| Formula | Space group | Method | Result |
|---|---|---|---|
| Tl2Ge2S3 | R-3m | vdW-DF3-opt2 | cell volume V (hexagonal axes) 503.2 Å³; number of atoms in the cell 21 |
| beta-HgS | F-43m, cubic | GGA-PBEsol | unit cell volume 204.2 Å³; number of formula units Z 4 |